Computed values

Q: What does PET-OMAD-S (machine-learned potential) give for Rb3AuSeS [R3c]?
A: The lowest optical phonon at the zone centre (negative if imaginary) is 46.14 cm⁻¹.

Q: What does PBEsol give for WCu2Ni [P4/mmm] (on the lattice of WRu2Ni)?
A: The calculated band gap is 0.00 eV.

Q: What does r2SCAN give for tetragonal TiRh₂Ir [P4/mmm, no. 123]?
A: The states at Fermi level with spin-orbit coupling is 0.72 per eV per atom and the cohesive energy with spin-orbit coupling is 6.10 eV/atom.

Task: estimate the HSE06 result for rhombohedral Ca₂SeCl₂ [R3̄m, no. 166].
Answer: calculated least direct gap 4.99 eV, calculated band gap with spin-orbit coupling 4.21 eV and calculated least direct gap with spin-orbit coupling 4.96 eV

Q: What does r2SCAN give for the 119Sn Mössbauer parameters of orthorhombic Pd₅PtSn₂ [Pbam, no. 55]?
A: The isomer shift against CaSnO3 or SnO2 (Sn) is 1.68 mm/s, the quadrupole splitting (Sn) is -0.01 mm/s, the field gradient Vzz (Sn) is 0.157 ×10²¹ V/m² and the field gradient's asymmetry (Sn) is 0.50.

Task: estimate the r2SCAN result for neutral antisite aluminum on the phosphorus sublattice (site 2 of 3) in orthorhombic Al₇P₆As [Imm2, no. 44] (supercell size: 28 atoms) (remark: doubtful: the moment doesn't fit the electron count, so bands are partly filled on this k-mesh).
Answer: net spin moment of the cell 1.333 μB and largest spin moment on one atom 0.223 μB

Task: estimate the r2SCAN result for HfAu2Zn3 [P6/mmm].
Answer: plasma frequency 4.73 eV, rms Fermi velocity 6.71 ×10⁵ m/s, resistivity times mean free path 16.4 ×10⁻¹⁶ Ω m², lowest plasma frequency 3.86 eV, highest plasma frequency 6.11 eV and resistivity times mean free path along best axis 11.7 ×10⁻¹⁶ Ω m²

Q: What does r2SCAN give for triclinic RbLiN₂H₄S₂O₆ [P1̄, no. 2]?
A: The elastic constant (C11) is 37.4 GPa, the elastic constant (C12) is 11.9 GPa, the elastic constant (C13) is 16.0 GPa, the elastic constant (C22) is 40.3 GPa, the elastic constant (C23) is 15.0 GPa and the elastic constant (C33) is 49.8 GPa.

Task: estimate the HSE06+SOC result for p-type transport in monoclinic AgZnGaS₃ [Cm, no. 8].
Answer: highest power factor over relaxation time (300 K) 13 ×10¹⁰ W/(m K² s), highest power factor over relaxation time (600 K) 25 ×10¹⁰ W/(m K² s) and highest power factor over relaxation time (900 K) 34 ×10¹⁰ W/(m K² s)

Q: What does r2SCAN+SOC give for electrons in Rb2P2S6 [Immm]?
A: The Seebeck coefficient at 600 K (doping 1e+18 per cm³) is -668 μV/K, the Seebeck coefficient at 600 K (doping 1e+19 per cm³) is -470 μV/K, the Seebeck coefficient at 600 K (doping 1e+20 per cm³) is -274 μV/K and the Seebeck coefficient at 600 K (doping 1e+21 per cm³) is -91 μV/K.

Task: estimate the r2SCAN result for Mg on Ti's site in anatase TiO2 [I41/amd].
Answer: transition level above valence band (0/-2) 0.26 eV

Q: What does HSE06 give for tetragonal GaAlSb₂ [P4̄m2, no. 115]?
A: The calculated least direct gap is 1.27 eV.

Task: estimate the r2SCAN+U result for triclinic V₄O₅F₇ [P1, no. 1].
Answer: electron mass (along c) 2.7 m_e, electron mass (at 14° from [110]) 14 m_e and electron mass (at 15° from [1−10]) 20 m_e

Q: What does r2SCAN give for cubic UB₁₂ [Fm3̄m, no. 225]?
A: The plasma frequency is 2.66 eV, the rms Fermi velocity is 3.01 ×10⁵ m/s and the resistivity times mean free path is 22.2 ×10⁻¹⁶ Ω m².

Q: What does r2SCAN give for Hf4Ni3P8 [P-4m2]?
A: The states at the Fermi level is 0.28 per eV per atom.

Task: estimate the rev-vdW-DF2 result for chalcopyrite AgGaS₂.
Answer: elastic constant C33 74.8 GPa, elastic constant C44 21.1 GPa and elastic constant C66 31.7 GPa
In the lab, AgGaS2 (I-42d) shows a C33 of 75.8 GPa (tetragonal, single crystal, 298 K), a C44 of 24.1 GPa (chalcopyrite, Brillouin scattering) and a C66 of 30.8 GPa (chalcopyrite, Brillouin scattering).

Q: What does r2SCAN give for Sr2Mg3Zn2 [C2/m]?
A: The elastic constant (C44) is 28.9 GPa, the elastic constant (C55) is 10.2 GPa, the elastic constant (C66) is 24.1 GPa, the elastic constant (C15) is -0.1 GPa, the elastic constant (C25) is 1.7 GPa and the elastic constant (C35) is -1.7 GPa.

Q: What does r2SCAN give for CsHF3 [P21/c]?
A: The quadrupole coupling size (H) is 0.074 MHz and the highest NQR line (H) is 0.057 MHz.

Q: What does r2SCAN, with faces that a learned potential relaxed and DFT didn't give for monoclinic BaPbO₂ [C2/c, no. 15]?
A: The formation energy of a 5 nm particle, from slabs that a learned potential relaxed and DFT didn't is -1.961 eV per atom.

Q: What does r2SCAN give for tetragonal Zr₂NiOsBi₂ [I4̄2d, no. 122]?
A: The nearest neighbours (Ni–Bi) is 2.71 Å and the nearest neighbours (Zr–Os) is 2.74 Å.

Task: estimate the r2SCAN result for orthorhombic SrAuInGa₂ [Imm2, no. 44] (remark: metallic, and in good metals electrons carry most of the heat).
Answer: bulk over shear modulus 2.19, longitudinal sound speed 3.62 km/s, transverse sound speed 1.93 km/s, mean sound speed 2.15 km/s, Debye temperature 226 K and minimum lattice thermal conductivity 0.52 W/(m K)

Q: What does LDA give for a neutral vacancy on the bismuth sublattice in tetragonal CaCu₂Bi₂O₄Se₂ [I4/mmm, no. 139] (supercell size: 33 atoms)?
A: The density of states within about 0.4 eV of the Fermi level is 0.722 states/eV per atom.

Q: What does r2SCAN with HSE06 band edges give for ScSi on Si(110), with segregated In (remark: this method failed its lab check)?
A: The electron barrier is 0.48 eV and the hole barrier is 0.64 eV.

Q: What does LDA give for monoclinic Cd₄Se₃Te [Pm, no. 6]?
A: The energy of formation is -0.48 eV/atom.